Computed values

crystal & space group & method & result \\
\hline
ZnLaFrSe$_{3}$ & Cmcm, no. 63 & r2SCAN+rVV10 & unit cell volume 791.5 Å³; number of formula units Z 4; volume per atom 32.98 Å³ \\
LaNa$_{6}$Sb$_{3}$ & R-3m, no. 166 & HSE06 & unit cell volume (hexagonal axes, 30 atoms) 815.4 Å³ \\
ordered Sn$_{0.4}$Si$_{0.6}$ & Imm2, no. 44 & GFN1-xTB (tight binding) & unit cell volume 520.1 Å³; number of atoms in the cell 20 \\
ZrTi3Sb2 & Pmc21 & r²SCAN & unit cell volume 233.6 Å³; number of formula units Z 2 \\
SnPbSTe & Pmm2, no. 25 & LDA & unit cell volume (Z = 1) 116.6 Å³ \\
Ta$_{2}$K$_{3}$AsS$_{11}$ & Cc, no. 9 & MS2 & unit cell volume 1739 Å³; number of formula units Z 4; volume per atom 25.57 Å³ \\
AgMgCaGe$_{2}$ & I-4m2, no. 119 & r²SCAN & unit cell volume 208.8 Å³; number of atoms in the cell 10 \\
CuZr4S8 & F-43m & r²SCAN & unit cell volume (Z = 4) 1131 Å³; volume per atom 21.75 Å³ \\
Sn2SSeTe2 & Cm & rVV10 & unit cell volume (24 atoms) 753.4 Å³ \\
RhOs$_{2}$Pa$_{3}$P$_{3}$ & P3m1, no. 156 & PBEsol & unit cell volume (9 atoms) 159.4 Å³ \\
Ta$_{3}$HfSi$_{2}$ & Fmm2, no. 42 & r²SCAN & unit cell volume 396.7 Å³; number of atoms in the cell 24 \\
Ga$_{2}$Mo$_{2}$Hf & P4/mbm, no. 127 & PET-MAD-S 1.6 (machine-learned potential) & unit cell volume (Z = 2) 162.1 Å³ \\
Zr$_{3}$GeO$_{8}$ & I-42m, no. 121 & PBEsol & unit cell volume (24 atoms) 260.7 Å³ \\
MgInSb & R3m, no. 160 & PET-OMAD-S (machine-learned potential) & unit cell volume (hexagonal axes, 18 atoms) 482.9 Å³ \\
half-Heusler SnPtZr & - & PBE & unit cell volume (Z = 4) 263.5 Å³ \\
Ga$_{4}$NSb$_{3}$ & Pmm2, no. 25 & HSE06 & unit cell volume 188.0 Å³; number of formula units Z 1 \\
ZrNa$_{2}$F$_{6}$ & P-31m, no. 162 & PET-MAD-S 1.6 (machine-learned potential) & unit cell volume 123.9 Å³; number of atoms in the cell 9 \\
NaNiO2 & P-1 & PBE+U & unit cell volume 41.43 Å³; number of formula units Z 1 \\
V$_{3}$Nb$_{4}$TaZr$_{4}$N$_{4}$ & I4mm, no. 107 & SevenNet-l3i5 (machine-learned potential) & unit cell volume 473.7 Å³; number of formula units Z 2 \\
I4 K1 Rb3 & Cmmm & WC & unit cell volume 760.9 Å³; number of formula units Z 2 \\
ZrAg$_{8}$ & I4/mmm, no. 139 & EAM (force field) & unit cell volume 317.0 Å³; number of formula units Z 2 \\
Ag$_{3}$Pt & Pm-3m, no. 221 & HSE12+SOC & unit cell volume (Z = 1) 67.23 Å³ \\
GaMn$_{2}$Ti & P4/mmm, no. 123 & MACE-MPA-0 (machine-learned potential) & unit cell volume 53.80 Å³; number of formula units Z 1 \\
hcp Sr & P63/mmc & r²SCAN & unit cell volume 114.2 Å³; number of atoms in the cell 2 \\